Task: estimate the PET-OMat-S (machine-learned potential) result for Nb5CoZn4 (P4/mmm).
Answer: unit cell volume 158.9 Å³ and number of formula units Z 1

Q: What does r2SCAN+D3(BJ)+SOC give for rock-salt ZnO (Fm-3m)?
A: The unit cell volume (Z = 4) is 76.82 Å³.